DFT results

compound, theory, calculated bandgap of the bottom layer [eV], calculated bandgap of the top layer [eV]
vertical MoSeTe/PtSeS heterostructure of monolayers, HSE06 with r2SCAN's spin-orbit shift, 2.11, 1.59
HfS2 on MgAl2S4, HSE06 with r2SCAN's spin-orbit shift, 3.018, 2.007
vertical PtSeTe/MoSe2 heterostructure of monolayers, HSE06 with r2SCAN's spin-orbit shift, 1.795, 1.131
vertical LaOBr/SiH heterostructure of monolayers, HSE06 with r2SCAN's spin-orbit shift, 2.91, 5.54
vertical CdI2/SnS2 heterostructure of monolayers, HSE06 with r2SCAN's spin-orbit shift, 2.46, 3.12